r2SCAN meta-GGA run on RbK2H3 (#71) finished: mean electron effective mass = 0.54 electron masses
r2SCAN meta-GGA run on Li2PbCeSe4 (#10) finished: electrons per atom (filled shells, Se 4p) = 4.7, band centre from the valence band top (filled shells, Se 4p) = -2.13 eV
r²SCAN with HSE06's shift run on a-Se-Ge-Ga (32 at.% Ge and 10 at.% Ga, balance Se) (remark: a learned potential made the glass; this method failed a lab check: Tauc gap, between like materials) finished: calculated Tauc gap = 1.30 eV
r2SCAN meta-GGA run on C15 Au2Bi finished: mean Bader basin volume (Au) = 20.1 Å³, mean Bader basin volume (Bi) = 24.3 Å³
r²SCAN+SOC run on KAc2TaO6 (#12) finished: valence spin splitting = 0.00 meV, valence spin splitting coefficient α = 0.00 eV Å, conduction spin splitting = 0.00 meV, conduction spin splitting coefficient α = 0.00 eV Å
r²SCAN with HSE06 band edges run on β-lithium orthotantalate (#15), oxygen-site vacancy, Wyckoff position 8f (0.2, 0.12, 0.37), at the chemical potential limit most favorable to the defect (remark: further charges may be stable) finished: formation energy with Fermi level in mid gap = 0.01 eV
LC-ωPBE run on rhodium(III) oxide (Rh2O3) (#167), structure from r2SCAN relaxation finished: calculated least direct gap = 8.48 eV [observed: Rh2O3 (III, Pbca): band gap = 1.2 eV]
r²SCAN+rVV10 shifted to the HSE06 gap run on Ba2MgPuS5 (#36) finished: calculated onset above band gap = 0.07 eV, onset of direct absorption at 10 per μm = 2.64 eV, direct absorption at 589 nm = 8.5 per μm, efficiency of an ideal solar cell 0.5 μm thick by direct absorption = 27.7 %
r2SCAN meta-GGA run on Heusler Pd2ZrAl (#225) finished: electrons per atom (filled shells, Pd 4d) = 9.2, band centre from the Fermi level (filled shells, Pd 4d) = -3.80 eV, electrons per atom (filled shells, Zr 4d) = 2.9, band centre from the Fermi level (filled shells, Zr 4d) = -2.95 eV, electrons per atom (filled shells, Al 3p) = 2.4, band centre from the Fermi level (filled shells, Al 3p) = -3.11 eV
r²SCAN+U run on Ca2CoF6 (#14) finished: distance to the next valence band of its spin = 0.00 eV, distance to the valence top of the other spin = 0.75 eV
r²SCAN+U and HSE06 run on BaY2NiO5 (#71) finished: electronic permittivity = 4.10, ionic permittivity = 17.8, refractive index = 2.03, birefringence = 0.036, reflectance below the gap = 0.115, electronic polarisability = 15.0 Å³ per formula unit
r2SCAN meta-GGA run on palmierite-type strontium phosphate finished: formation energy = -3.16 eV per atom [observed: formation enthalpy = -987.3 kcal/mol (298 K)]
PET-OMat-S (machine-learned potential) run on Ba2AgAl (#160) finished: formation energy = -0.18 eV per atom
HSE06 hybrid DFT run on KCuPuTeS2 (P21/m) finished: calculated band gap = 0.00 eV
r2SCAN meta-GGA run on MgIrPdGa (#47) finished: interband ε2 (3 eV) = 9.8, interband ε2 (5 eV) = 6.4
r²SCAN+rVV10 run on PtSe2O5 (#15), at 600 kelvin finished: median free path (heat carriers) = 11 nm, median speed (heat carriers) = 1.8 km/s, median lifetime (heat carriers) = 6.2 ps
r2SCAN meta-GGA run on RhAsS (#198) finished: rms displacement along one axis at 0 K (Rh) = 0.030 Å, rms displacement along one axis at 0 K (As) = 0.034 Å, rms displacement along one axis at 0 K (S) = 0.042 Å
r2SCAN meta-GGA run on IrAsSe (#198) finished: gap slope with pressure = -11.9 meV/GPa, calculated gap slope with log volume = 1.99 eV, calculated least direct gap slope with log volume = -2.34 eV, hydrostatic bulk modulus = 168 GPa
r2SCAN meta-GGA run on NiPt2Te3 (#12) finished: bulk modulus = 40 GPa
r²SCAN with HSE06 band edges run on tin(II) oxysulfate (Sn2O(SO4)) (#114), indium atom occupying a tin lattice site, lattice site 8e (0.02, 0.29, 0.76), growth environment where the defect forms most readily finished: formation energy with Fermi level at valence band top (charge +3) = -2.11 eV, formation energy with Fermi level at valence band top (charge +2) = -0.78 eV, formation energy with Fermi level at valence band top (charge +1) = -0.21 eV, formation energy with Fermi level at valence band top (charge 0) = 1.81 eV, formation energy with Fermi level at valence band top (charge -1) = 3.50 eV
r2SCAN meta-GGA run on CoCuAl2 (#225), (331) surface plane finished: work function = 4.57 eV
r²SCAN+SOC run on MgZn2O3 (#71), free carriers (electrons) finished: highest power factor over relaxation time (300 K) = 2.1 ×10¹⁰ W/(m K² s), highest power factor over relaxation time (600 K) = 5.9 ×10¹⁰ W/(m K² s), highest power factor over relaxation time (900 K) = 11 ×10¹⁰ W/(m K² s)
r2SCAN meta-GGA run on Nb2IrPd (#123) finished: absorption of a small sphere in water (400 to 700 nm) = 11 μm²/μm³, absorption of a small sphere in water (700 to 1350 nm) = 3.6 μm²/μm³
r²SCAN+rVV10 run on NaLiCaCl4 (#74) finished: quadrupole coupling size (Li) = 0.043 MHz, highest NQR line (Li) = 0.024 MHz, field gradient Vzz (Ca) = -1.08 ×10²¹ V/m², field gradient's asymmetry (Ca) = 0.23, quadrupole coupling size (Ca) = 1.06 MHz, highest NQR line (Ca) = 0.226 MHz